{"compound": "CrMgRbCl6", "space_group": "No. 149", "method": "r2SCAN+U+rVV10", "magnetisation μ_0M [T]": 0.14}
{"compound": "InCu2Rb3F9", "space_group": "No. 12", "method": "r2SCAN+U", "magnetisation μ_0M [T]": 0.051, "spin polarization at the Fermi level [%]": -100}
{"compound": "SnPuRa2O6", "space_group": "No. 225", "method": "r2SCAN+U", "magnetisation μ_0M [T]": 0.29}
{"compound": "LaYCo17", "space_group": "R3m", "method": "DFT (r2SCAN)", "magnetisation μ_0M [T]": 1.37, "spin polarization at the Fermi level [%]": -67}
{"compound": "ZnScLa4", "space_group": "No. 123", "method": "DFT (r2SCAN)", "magnetisation μ_0M [T]": 0.010, "spin polarization at the Fermi level [%]": -1}
{"compound": "AmLi2SiO4", "space_group": "No. 121", "method": "DFT (r2SCAN)", "magnetisation μ_0M [T]": 0.91}
{"compound": "Cu(C2SO4F3)2·4H2O", "space_group": "No. 2", "method": "r2SCAN+rVV10", "magnetisation μ_0M [T]": 0.034}
{"compound": "Y2HfCo9", "space_group": "R-3m", "method": "DFT (r2SCAN)", "magnetisation μ_0M [T]": 0.81, "spin polarization at the Fermi level [%]": -62}
{"compound": "Ag3Mg4F12", "space_group": "Im-3", "method": "DFT (r2SCAN)", "magnetisation μ_0M [T]": 0.050, "spin polarization at the Fermi level [%]": -100}
{"compound": "CsRbV2Cl8", "space_group": "R-3", "method": "r2SCAN+U+rVV10", "magnetisation μ_0M [T]": 0.12}
{"compound": "CaNiC2O6", "space_group": "No. 148", "method": "r2SCAN+U", "magnetisation μ_0M [T]": 0.22}
{"compound": "Ti2Ni", "space_group": "Fd-3m", "method": "DFT (r2SCAN)", "magnetisation μ_0M [T]": 0.071, "spin polarization at the Fermi level [%]": -15}